{"compound": "Ge4Sn", "space_group": "C2/m, No. 12", "method": "MACE-MPA-0 (machine-learned potential)", "unit cell volume [Å³]": 509.5, "number of atoms in the cell": 20}
{"compound": "OS3Zn4", "space_group": "P-43m, No. 215", "method": "MACE-MPA-0 (machine-learned potential)", "unit cell volume [Å³]": 143.0, "number of formula units Z": 1}
{"compound": "CaYZn2", "space_group": "P4/mmm", "method": "r2SCAN meta-GGA", "unit cell volume (4 atoms) [Å³]": 92.96}
{"compound": "Ba3Li4N6Ti2", "space_group": "P21/c, No. 14", "method": "r²SCANh", "unit cell volume (Z = 2) [Å³]": 446.7, "volume per atom [Å³]": 14.89}
{"compound": "Ge4NiPt3Ti4", "space_group": "R3m, No. 160", "method": "DFT (PBEsol)", "unit cell volume (hexagonal axes) [Å³]": 599.0, "number of formula units Z": 3}
{"compound": "Ba3Mg4Sn4", "space_group": "Immm, No. 71", "method": "r2SCAN meta-GGA", "unit cell volume [Å³]": 676.5, "number of atoms in the cell": 22, "volume per atom [Å³]": 30.75}
{"compound": "AcNp3O12Tl2", "space_group": "R-3m, No. 166", "method": "r2SCAN meta-GGA", "unit cell volume (hexagonal axes) [Å³]": 939.1, "number of atoms in the cell": 54, "volume per atom [Å³]": 17.39}
{"compound": "Heusler InPd2Ti", "method": "BEEF-vdW", "unit cell volume (16 atoms) [Å³]": 273.5}
{"compound": "vacancy-ordered double perovskite Cl6K2Ti", "space_group": "Fm-3m, No. 225", "method": "r²SCAN+rVV10", "unit cell volume [Å³]": 908.3, "number of atoms in the cell": 36}
{"compound": "PdSe2", "space_group": "Pa-3, No. 205", "method": "PET-OMat-S (machine-learned potential)", "unit cell volume (Z = 4) [Å³]": 247.8}
{"compound": "hexagonal Si3Ti5", "method": "rev-vdW-DF2", "unit cell volume [Å³]": 244.6, "number of atoms in the cell": 16}
{"compound": "In5O8Sr", "space_group": "F-43m, No. 216", "method": "DFT (PBEsol)", "unit cell volume (Z = 4) [Å³]": 824.3}
{"compound": "orthorhombic MgN2Si", "space_group": "Pna21, No. 33", "method": "HSE06 hybrid DFT", "unit cell volume (16 atoms) [Å³]": 169.1, "volume per atom [Å³]": 10.57}
{"compound": "SSb2SeTe2", "space_group": "P-1, No. 2", "method": "rev-vdW-DF2", "unit cell volume [Å³]": 366.5, "number of atoms in the cell": 12}
{"compound": "Ga2Al2NP3", "space_group": "Cm", "method": "DFT (PBE)", "unit cell volume (32 atoms) [Å³]": 573.6, "volume per atom [Å³]": 17.92}
{"compound": "CsO4Rb2Tc", "space_group": "I-4, No. 82", "method": "DFT-LDA", "remark": "doubtful: it relaxed to a cell whose proportions differ from the given one's by over 8%", "unit cell volume (Z = 2) [Å³]": 325.4}
{"compound": "Cu2MgS4Si", "space_group": "Pmn21, No. 31", "method": "SevenNet-l3i5 (machine-learned potential)", "unit cell volume (Z = 2) [Å³]": 303.6}
{"compound": "B2HfO6Sr", "space_group": "P-31c, No. 163", "method": "r²SCAN+rVV10", "unit cell volume [Å³]": 241.0, "number of atoms in the cell": 20}
{"compound": "AlC2CdTi4", "space_group": "P-6m2, No. 187", "method": "PET-OMAD-S (machine-learned potential)", "unit cell volume [Å³]": 112.6, "number of atoms in the cell": 8}
{"compound": "AuZn5", "space_group": "Amm2, No. 38", "method": "r2SCAN meta-GGA", "unit cell volume [Å³]": 176.3, "number of formula units Z": 2}
{"compound": "BLi2S4Sc", "space_group": "I-4, No. 82", "method": "optB86b-vdW", "unit cell volume (16 atoms) [Å³]": 301.8}
{"compound": "GaIn3S2Te2", "space_group": "P3m1, No. 156", "method": "optB88-vdW", "unit cell volume [Å³]": 246.8, "number of formula units Z": 1}
{"compound": "SnCl2", "space_group": "Amm2", "method": "r²SCAN+rVV10", "unit cell volume [Å³]": 463.9, "number of formula units Z": 6}
{"compound": "CaI6RhTl", "space_group": "P312, No. 149", "method": "r²SCAN-L", "unit cell volume [Å³]": 369.6, "number of atoms in the cell": 9}